Compound & Space group & Case & Method & Remark & Result \\
\hline
α-Zn3BO7P & - & - & r2SCAN meta-GGA & - & phonon cut-off frequency ν_max 1328 1/cm; highest zone-centre LO frequency 1328 1/cm; average phonon wavenumber 471 1/cm; Debye temperature from the mean phonon frequency 903 K; widest gap in the phonon density of states 190 1/cm; zero-point energy (ZPE) 87.5 meV per atom \\
Ta-Fe-Ru compound Ta6FeRu & I4/mmm, tetragonal & - & r2SCAN meta-GGA & - & density of states at the Fermi level with spin-orbit coupling 0.47 per eV per atom; cohesive energy Ec including the spin-orbit interaction 7.14 eV/atom \\
Ti-Ni-Cu-Al compound TiNiCuAl & F-43m, cubic & - & r2SCAN meta-GGA & - & heat of formation -0.51 eV/atom \\
TiSn7O16 (titanium tin oxide) & Immm, orthorhombic & absolute temperature 600 K & r2SCAN meta-GGA & - & third-order anharmonic force in classically sampled thermal configurations as a percent of the harmonic force 19; percentage contribution of four-phonon processes to the scattering of heat-carrying phonons 8 \\
NaYTe4O10 & P42/nbc & - & HSEsol & - & theoretical minimum vertical gap between the valence and conduction bands 4.54 eV \\
V-Ni-Al compound VNi2Al5 & I4/mmm, tetragonal & - & r2SCAN meta-GGA & - & product of resistivity and electron mean free path along the least favourable axis 27.1 ×10⁻¹⁶ Ω m² \\
Mn-Co compound MnCo & Pm-3m, cubic & biaxial ε∥ = +1.2%, (110) plane & HSE06 hybrid DFT & doubtful & ΔE vs. the undeformed cell -9.752 meV per atom; mean in-plane stress (negative in compression) -0.436 GPa \\
double perovskite NbScCa2O6 & - & - & r2SCAN meta-GGA & - & static εr 36.1 \\
Ti-Pd-Cu compound Ti4PdCu & Cmmm, orthorhombic & - & r2SCAN meta-GGA & - & theoretical energy gap 0.00 eV \\
Mg2GeS4 & I-42m, tetragonal & - & r2SCAN meta-GGA & - & second-order elastic constant C11 55.3 GPa; second-order elastic constant C12 23.7 GPa; second-order elastic constant C13 32.2 GPa; second-order elastic constant C33 40.8 GPa; second-order elastic constant C44 24.1 GPa; second-order elastic constant C66 16.6 GPa \\
YIn2CrS6 (yttrium indium chromium sulfide) & R3, rhombohedral & - & r2SCAN meta-GGA & - & largest sphere-integrated spin magnetisation 2.74 μ_B \\
Ba-Pd compound BaPd5 & P6/mmm, hexagonal & - & r2SCAN meta-GGA & - & Ba 5d partial density of states at the Fermi level per eV per Ba atom 0.21; Pd 4d partial density of states at the Fermi level per eV per Pd atom 0.93 \\